Simulation summary

CrMoV2 (P4/mmm, No. 123) was studied in r2SCAN, where its color coordinate L* equals 82, its a* coordinate in CIELAB color space equals -2, its b* (CIELAB color) equals 0.00 and its CIE 1976 a,b chroma equals 2.
Within r2SCAN, Sc2Se3 (Immm, No. 71) is found to have a m*_DOS (electrons) of 0.61 m_e, an electron effective density of states (Nc) at 300 K of 1.2e+19 cm⁻³, a CB1–CB2 separation of 0.85 eV, a hole mass of 0.35 m_e, a mh* (DOS) of 0.39 m_e and an effective valence band density of states (300 K) of 6.2e+18 cm⁻³.
C8H6F8N4O8 (P2_1/c, No. 14) was studied in r2SCAN+rVV10, where its nearest-neighbour bond length d(H–N) equals 1.02 angstrom, its nearest-neighbour bond length d(C–H) equals 1.09 angstrom, its nearest-neighbour bond length d(C–O) equals 1.20 angstrom, its nearest-neighbour bond length d(O–N) equals 1.22 angstrom and its nearest-neighbour bond length d(C–F) equals 1.35 angstrom.
BaFeN3 (C2/m, No. 12) was studied in r2SCAN, where its plasma frequency equals 1.32 eV, its root-mean-square Fermi velocity equals 2.57 ×10⁵ m/s, its ρλ equals 75.3 ×10⁻¹⁶ Ω m², its lowest plasma frequency ωp equals 0.42 eV, its maximum plasma frequency equals 2.15 eV and its figure of merit ρλ along the optimal transport axis equals 29.8 ×10⁻¹⁶ Ω m².